Q: What does DFT-LDA give for a slab cut parallel to the (110) plane of CuPd8 (slab thickness ca. 12 Å, Miller indices {100} referred to the underlying cubic lattice)?
A: The density of states within about 0.2 eV of the Fermi level is 1.659 states/eV per atom.

Task: estimate the HSE06 hybrid DFT result for HfTiCu (space group P4/nmm) (+1.5% biaxial strain in the (110) plane).
Answer: density of states within about 0.2 eV of the Fermi level 0.343 states/eV per atom

Q: What does optB88-vdW give for orthorhombic NiIrSi2 (space group Pmn2_1)?
A: The density of states within about 0.2 eV of the Fermi level is 0.178 states/eV per atom.

Q: What does vdW-DF-C09 give for trigonal Ga2Ag2LaSr (space group P-3m1) (uniaxial strain ∥ [11-20]: +1.2%)?
A: The density of states within about 0.2 eV of the Fermi level is 0.801 states/eV per atom, the energy relative to the unstrained cell is 0.727 meV/atom and the uniaxial stress, positive in tension is 0.962 GPa.